Lu2PBi (P4/nmm)
functional: MACE-MPA-0 (machine-learned potential)
volume of the conventional unit cell: 221.6 Å³
number of atoms in the cell: 8
volume per atom: 27.70 Å³

ThLa3 (Pmmm)
functional: r²SCAN
unit-cell volume: 283.7 Å³
number of atoms in the cell: 8